Calculated properties

Ba₂ZnPN (No. 11) was studied in r²SCAN+rVV10, where its unit cell volume (10 atoms) equals 246.7 Å³.
CH₄ (No. 217) was studied in SevenNet-0+D3(BJ) (machine-learned potential), where its conventional cell volume (Z = 2) equals 81.75 Å³ and its volume per atom equals 8.175 Å³.
Within MACE-MPA-0 (machine-learned potential), Ta3Rh3Cu4 (P3m1) is found to have a unit-cell volume (10 atoms) of 146.8 Å³.
PbSe (No. 139) was studied in LDA, where its cell volume equals 110.7 Å³ and its number of formula units Z equals 2.
Within PBEsol, Ti₃Mo₃Ge₂Si (No. 189) is found to have a unit-cell volume (Z = 1) of 136.0 Å³ and a volume per atom of 15.11 Å³.
Ti₂VTa₂C₅ (No. 8) was studied in r2SCAN, where its unit cell volume equals 206.2 Å³ and its number of atoms in the cell equals 20.
SrHgCl₃ (No. 161) was studied in vdW-DF-C09, where its volume of the conventional unit cell (hexagonal axes, 30 atoms) equals 895.5 Å³.
Within PET-OMat-S+D3(BJ) (machine-learned potential), MgS (P42/mnm) is found to have a unit cell volume (Z = 4) of 185.0 Å³.